Formula & Symmetry & Case & Functional & Average surface energy of the equilibrium crystal shape [J m-2] & Largest {hkl} Wulff area fraction [%] & Flatness of the minimum-surface-energy crystal shape & Equilibrium crystal shape (ECS) elongation & Particle sphericity from the Wulff construction & Energy of formation of a 5 nm nanocrystal [eV atom⁻¹] \\
\hline
tetragonal CsPt$_4$Ga$_3$ & P4/mmm & face: (0 0 1) & r2SCAN+rVV10 & 0.81 & 46 & 2.01 & 1 & 0.86 & -0.323 \\
Nd2MgIr2 & P4/mbm & - & r²SCAN & 1.07 & 37.5 & 1 & 1.06 & 0.96 & -0.373 \\
tetragonal K$_2$Ba$_5$Mg$_4$Mn$_8$As$_{12}$ & I4/mmm & - & r2SCAN+rVV10 & 0.46 & 66 & 4.13 & 1 & 0.67 & -0.847 \\
rhombohedral K$_2$Ni$_9$In$_7$Sb$_4$ & R$\bar{3}$m & - & r2SCAN+rVV10 & 0.44 & 70 & 4.25 & 1 & 0.65 & -0.159 \\